{"compound": "Hg2SSe", "space_group": "R3m", "method": "PBEsol", "remark": "doubtful", "volume of the conventional unit cell (hexagonal axes) [Å³]": 326.8, "number of formula units Z": 3}
{"compound": "FeCo5Ga4", "space_group": "R-3m", "method": "r2SCAN", "unit cell volume (hexagonal axes, 30 atoms) [Å³]": 347.7, "volume per atom [Å³]": 11.59}
{"compound": "Cd3Sc3As3SeS2", "space_group": "Cm", "method": "HSE06", "unit cell volume [Å³]": 661.2, "number of atoms in the cell": 24}
{"compound": "VOCl (vanadium oxymonochloride)", "space_group": "Pmmn, No. 59", "method": "rev-vdW-DF2", "unit cell volume [Å³]": 97.10, "number of formula units Z": 2}
{"compound": "Tl2Hf3Se4Br6", "space_group": "R-3", "method": "r2SCAN+rVV10", "cell volume V (hexagonal axes) [Å³]": 2639, "number of formula units Z": 6, "volume per atom [Å³]": 29.32}
{"compound": "Ge2SnN4", "space_group": "Cc", "method": "SevenNet-0 (machine-learned potential)", "cell volume (28 atoms) [Å³]": 361.8, "volume per atom [Å³]": 12.92}
{"compound": "BaCuGa3", "space_group": "I4mm, No. 107", "method": "r2SCAN", "unit cell volume [Å³]": 212.9, "number of atoms in the cell": 10}
{"compound": "CsAgCl2", "space_group": "Cmcm, No. 63", "method": "r2SCAN+rVV10", "unit cell volume [Å³]": 463.4, "number of formula units Z": 4}
{"compound": "Mo6NiGa", "space_group": "Pm-3, No. 200", "method": "r2SCAN+rVV10", "conventional cell volume [Å³]": 117.4, "number of formula units Z": 1}
{"compound": "ZrPdCuIn", "space_group": "P42/mmc", "method": "MACE-MPA-0 (machine-learned potential)", "unit cell volume (8 atoms) [Å³]": 140.6}
{"compound": "Rb2NbI6", "space_group": "Fm-3m, No. 225", "method": "PBEsol", "conventional cell volume (Z = 4) [Å³]": 1417}
{"compound": "Ti2ON2", "space_group": "Iba2, No. 45", "method": "r2SCAN", "unit cell volume (Z = 16) [Å³]": 837.6, "volume per atom [Å³]": 10.47}